Simulation summary

crystal, symmetry, system, theory, result
Al2TeSe4, I4/m, at 300 K, r²SCAN+rVV10, frequency below which heat is carried (50%) 43 cm-1; frequency below which heat is carried (90%) 129 cm-1
CaHfIrO6, P-31c, -, r²SCAN, bulk over shear modulus 2.10; longitudinal sound speed 4.99 km/s; transverse sound speed 2.69 km/s; mean sound speed 3.01 km/s; Debye temperature 377 K; minimum lattice thermal conductivity 1.0 W/(m K)
CuGaS2(110) on AlP(110), -, -, r²SCAN+rVV10, work of separation 1.83 J/m²; shortest distance across 2.25 Å; interface dipole 0.03 eV
TiNbMn, I4mm, -, r²SCAN, elastic constant (C11) 342 GPa; elastic constant (C12) 90.0 GPa; elastic constant (C13) 116 GPa; elastic constant (C33) 285 GPa; elastic constant (C44) 63.8 GPa; elastic constant (C66) 26.2 GPa
K4(O2)6Cl, Im-3, -, r²SCAN, energy of formation -0.72 eV per atom
PdNiSn, P4/nmm, -, SevenNet-l3i5 (machine-learned potential), lowest optical phonon at the zone centre (negative if imaginary) 59.63 cm⁻¹
La2CoMnO6, C2/m, (111) surface, r²SCAN, surface energy 1.43 J/m²
CuH, P63mc, -, PBEsol+D3(BJ), theoretical band gap 0.59 eV